Calculated properties

compound, space group, system, theory, remark, result
Ba2Sr2Bi2S, "I4/mmm, tetragonal", -, HSE06, -, ion-clamped dielectric constant 8.75; refr. index 2.96; linear birefringence 0.152; sub-bandgap reflectance 0.245; high-frequency polarizability α∞ 47.9 Å³ per formula unit
P63/mmc Ta2GaC(0001) on R-3m RbHoO2(0001), -, -, r2SCAN+rVV10, this method failed a lab check: work of separation, work of separation W_sep 0.50 J/m^2
sulvanite-type copper vanadium selenide, -, "temperature: 600, carriers: electrons, doping: 19", r2SCAN's bands with HSE06's correction to the gap (with spin-orbit coupling), -, calculated band gap including spin-orbit coupling 1.70 eV
LiH, Fm-3m, "Mg on Li's site, in the growth that favours it most", r2SCAN with HSE06 band edges, further charges may be stable, ΔHf (EF = E_VBM + Eg/2) -0.26 eV